compound	space group	system	theory	result
PdAuF6	P21/c	-	r²SCAN+rVV10	minimum Pd–F interatomic distance 1.91 angstrom; minimum Au–F interatomic distance 2.08 angstrom
Ti₁₂ZnIn₃	#123	-	r²SCAN	free-carrier plasma frequency 2.59 eV; square root of the mean-square Fermi velocity 2.73 ×10⁵ m/s; product of resistivity and mean free path 22.1 ×10⁻¹⁶ Ω m²; minimum plasma frequency 2.42 eV; ħω_p (max) 2.68 eV; resistivity × MFP along the best axis 20.4 ×10⁻¹⁶ Ω m²
Mn₂Pt₉Ag	#123	-	r²SCAN + SOC	MCA constant -1.41 MJ/m³; magnetic anisotropy ΔE -0.80 meV per magnetic atom
Ba₆ZnCo₅Si₆O₂₄	#1	-	r²SCAN+U	minimum Si–O interatomic distance 1.63 angstrom; minimum Zn–O interatomic distance 1.94 angstrom; minimum Co–O interatomic distance 1.96 angstrom; minimum Ba–O interatomic distance 2.69 angstrom
NbPt₂Ni	#12	-	SevenNet-l3i5 (machine-learned potential)	average volume per atom 15 Å^3/atom
Ca₂HfSnO₆	#14	absolute temperature 600 K	r²SCAN	lattice thermal conductivity along the a axis within a single 100 nm grain 2.6 W m⁻¹ K⁻¹; grain-interior phonon thermal conductivity parallel to b at 100 nm grain size 2.5 W m⁻¹ K⁻¹; lattice thermal conductivity along the c axis within a single 100 nm grain 2.6 W m⁻¹ K⁻¹
Nd2Rh3Ge5	Ibam	-	r²SCAN	N(EF) 0.42 per eV per atom
La₅Rh₁₅B₄	#123	-	r²SCAN	n(La 5d) per atom summed over filled states 2.1; mean energy of the filled lanthanum 5d states measured from the Fermi level -2.68 eV; n(La 4f) per atom summed over filled states 0.3; mean energy of the filled lanthanum 4f states measured from the Fermi level -1.90 eV; n(Rh 4d) per atom summed over filled states 8.2; mean energy of the filled rhodium 4d states measured from the Fermi level -2.31 eV